DFT results

Within r²SCAN+rVV10, InSnBi in Pnma is found to have a net magnetic moment of 0.00 μB/formula unit.

manganese aluminum boride MAB phase was studied in PBEsol (remark: other calculations of this phase find no net moment), where its total spin moment equals 0.67 μB/formula unit.